Task: estimate the r2SCAN result for La₃RuSn (space group Pm, no. 6).
Answer: calculated VBM–CBM gap 0.00 eV

Task: estimate the r2SCAN result for the 121Sb Mössbauer spectrum of Pt₉Sb₂Sn (space group P2/m, no. 10).
Answer: Sb Mössbauer shift δ (w.r.t. InSb) 0.24 mm/s, Sb quadrupole coupling constant -1.68 mm/s, Vzz at the Sb nucleus 3.82 ×10²¹ V/m² and Sb-site field-gradient asymmetry parameter 0.85

Q: What does r2SCAN give for Fe2Co3 (space group I4/mmm)?
A: The C11 is 313 GPa, the C12 is 146 GPa, the C13 is 145 GPa, the C33 is 317 GPa, the C44 is 154 GPa and the C66 is 153 GPa.

Task: estimate the r2SCAN+rVV10 and r2SCAN result for Sr(OH)Cl·4H₂O (space group P1̄, no. 2).
Answer: Fröhlich α (electrons) 3.94, polaronic binding energy of a conduction electron 193 meV, polaron-renormalized electron effective mass 1.3 m_0 and mean polar LO phonon energy 46 meV

Task: estimate the PET-OMat-S (machine-learned potential) result for BFMg₂O₃ (space group R3̄c, no. 167).
Answer: compression modulus 74 GPa

Q: What does r2SCAN+U give for CoGaO₆Te (space group P4₂nm, no. 102)?
A: The compression modulus is 228 GPa.

Q: What does r2SCAN+U give for Ba2NiTaO6 (space group Fm-3m)?
A: The imaginary part of the interband dielectric function at 0.5 eV is 18, the imaginary part of the interband dielectric function at 0.75 eV is 9.2, the imaginary part of the interband dielectric function at 1 eV is 4.4, the imaginary part of the interband dielectric function at 1.25 eV is 3.1, the imaginary part of the interband dielectric function at 1.5 eV is 1.9 and the imaginary part of the interband dielectric function at 2 eV is 0.26.

Q: What does r2SCAN+rVV10 give for BrCd (space group C2/m, no. 12)?
A: The electron effective mass parallel to the layers is 0.47 m_0, the conduction-band density-of-states effective mass is 0.88 m_0, the 300 K effective density of conduction-band states NC is 2.1e+19 cm^-3, the gap to the next-higher conduction band is 2.13 eV, the hole mass is 1.9 m_0 and the in-plane mh* is 1.5 m_0.

Task: estimate the r2SCAN result for FeNi9Si2 (space group P4/mmm).
Answer: net spin moment 0.52 μ_B/atom

Task: estimate the r2SCAN+rVV10 result for Bi₆IO₁₂ (space group R3̄, no. 148).
Answer: enthalpy of formation -1.12 eV/atom

Q: What does r2SCAN+rVV10 give for Tl3La2TbS6 (space group C2/m)?
A: The effective hole mass along the ab-plane normal is 0.26 m_0, the effective hole mass parallel to a is 0.60 m_0 and the mh* along b is 0.60 m_0.

Task: estimate the r2SCAN result for a self-localized electron in Al₂Ca₄O₁₁Si₂ (space group C2, no. 5).
Answer: trapping energy 0.67 eV, depth of the level below the bottom of the conduction band 3.47 eV and lattice distortion energy 2.80 eV

Task: estimate the r2SCAN+U+rVV10 result for RbNaFe2Cl6 (space group C2/c).
Answer: net spin moment 0.00 μ_B/atom

Q: What does HSE06 give for beta-calcium pentafluoroaluminate?
A: The optical dielectric constant is 1.93, the refractive index is 1.39, the n_max − n_min is 0.006, the sub-bandgap reflectance is 0.026 and the clamped-ion polarisability is 5.07 Å³ per formula unit.

Q: What does HSE06 give for an Al atom occupying a Ti lattice site (AlTi) in zinc hexafluorotitanate (space group R3̄, no. 148) (remark: further charges may be stable)?
A: The (0/1-) level relative to the valence band maximum is 1.20 eV and the (0/1-) level's depth below the conduction band minimum is 5.34 eV.

Task: estimate the HISS result for half-Heusler AsIrTi (space group F4̄3m, no. 216) (at 2 GPa).
Answer: calculated VBM–CBM gap 2.08 eV

Q: What does r2SCAN give for GaLiNiZr (space group F4̄3m, no. 216) (at 600 K)?
A: The third-order force as a percentage of the second-order force for classical thermal displacements is 17, the 100 × τ_4ph⁻¹/τ_total⁻¹ for heat-carrying modes is 29 and the 100 × κC/(κP + κC) is 2.

Q: What does MACE-MPA-0 (machine-learned potential) give for Ca₂Rh₂Zn (space group Immm, no. 71)?
A: The Hill shear modulus is 26.00 GPa, the E_Hill is 68.62 GPa, the polycrystalline Poisson's ratio ν (Hill average) is 0.320, the isotropic aggregate VP is 4.186 km s⁻¹, the polycrystalline transverse sound velocity is 2.155 km s⁻¹ and the ΘD (elastic) is 261.1 K.

Task: estimate the r2SCAN result for the 155Gd Mössbauer spectrum of TlGdW2O8 (space group C2/c).
Answer: Gd isomer shift relative to the SmPd₃ source 0.57 mm/s, Gd quadrupole coupling constant 5.19 mm/s, Vzz at the Gd nucleus 11.8 ×10²¹ V/m² and Gd-site field-gradient asymmetry parameter 0.40

Task: estimate the r2SCAN result for a random substitutional alloy of Co₂Fe₀.₂₅Zr₀.₇₅Al (space group Fm3̄m, no. 225).
Answer: alloy formation energy relative to the end members 49.8 meV/atom, alloy interaction parameter 1.063 eV per shared site, net magnetic spin moment μ_spin 0.50 μ_B/atom, ρ_calc 7.14 g/cc and excess volume over the linear Vegard interpolation between end members -0.9 %

Task: estimate the PBEsol result for Al₆Eu₂Ge₆La (space group P3̄1m, no. 162).
Answer: volume per atom 21.6 Å3/atom

Task: estimate the r2SCAN+rVV10 result for melt-quenched amorphous Si-Ba-Al-B-O-N (cation ratio Si:Ba:Al:B = 84:6:5:5, N/(N+O) = 0.41) (remark: a learned potential made the glass).
Answer: longitudinal acoustic velocity 7.20 km s⁻¹ and shear sound velocity 4.21 km s⁻¹

Task: estimate the r2SCAN result for Mg₂PdSn₂ (space group C2/m, no. 12).
Answer: calculated E_gap with SO coupling 0.00 eV

Task: estimate the r2SCAN result for a neutral vacant Ni site (VNi) in IrNiRuTa (space group Pmmm, no. 47) (Ni-rich).
Answer: unrelaxed defect formation energy 2.99 eV

Task: estimate the HSE06 result for interstitial Ca in Ca2(Se2O5)(SeO3) (space group P-1) (remark: further charges may be stable).
Answer: (2+/1+) level relative to the valence band maximum 2.20 eV, (2+/1+) level's depth below the conduction band minimum 2.73 eV, (1+/0) level relative to the valence band maximum 2.84 eV and (1+/0) level's depth below the conduction band minimum 2.09 eV

Q: What does r2SCAN+rVV10 give for a (2 1 0) slab of Ba₂Bi₂OSr₂ (space group I4/mmm, no. 139) (Ba2Bi2OSr2-terminated, with Ba2Bi2OSr2 beneath)?
A: The E_vac − EF is 2.89 eV.

Task: estimate the Boltzmann equation in r2SCAN+rVV10, with Cd's mass set to 200.6 result for CdHg₂S₄Zn (space group I4̄2m, no. 121) (temperature: 300, mass of: Cd, mass: 200.6).
Answer: r2SCAN Boltzmann-transport lattice thermal conductivity κ_lat at 300 K, averaged over x, y and z, with the mass of one element artificially changed 0.73 W/mK, maximum directional κL at 300 K from the r2SCAN phonon Boltzmann transport equation with one element's mass modified 0.81 W/mK, r2SCAN BTE phonon thermal conductivity κph in the direction of poorest heat conduction at 300 K, with one element assigned a different mass 0.57 W/mK, ratio of maximum to minimum directional lattice thermal conductivity at 300 K from the Boltzmann transport equation with r2SCAN and an altered atomic mass for one element 1.43, r2SCAN BTE isotope-pure κph at T = 300 K, averaged over directions, with one element assigned a different mass 0.74 W/mK and r²SCAN BTE mode-averaged phonon linewidth normalized by frequency at 300 K with mass substitution on one element 4.16 %

Q: What does r2SCAN+U give for F₈NaNp₂ (space group C2/m, no. 12)?
A: The Fermi-level DOS projected onto Np 6d orbitals (per eV per Np atom) is 0.070, the Fermi-level DOS projected onto Np 5f orbitals (per eV per Np atom) is 4.01 and the Fermi-level DOS projected onto F 2p orbitals (per eV per F atom) is 0.059.

Q: What does r2SCAN+U give for Cd₂Fe₃O₈ (space group C2, no. 5)?
A: The Vzz at the Cd nucleus is -5.82 ×10²¹ V/m² and the Cd-site field-gradient asymmetry parameter is 0.89.

Task: estimate the MS0 result for Se₃Sr₄Te (space group P4/mmm, no. 123).
Answer: calculated VBM–CBM gap 2.50 eV

Task: estimate the r2SCAN result for N₆ScW₂Y (space group C2/c, no. 15).
Answer: total (electronic + ionic) dielectric constant 15.6

Q: What does r2SCAN+rVV10 give for R-3m B(01-12) on P4/nmm Ba2OTe(001)?
A: The W_sep is 1.12 J m-2, the smallest cross-interface atomic separation is 2.34 Å and the dipole-induced potential shift at the interface is 2.26 eV.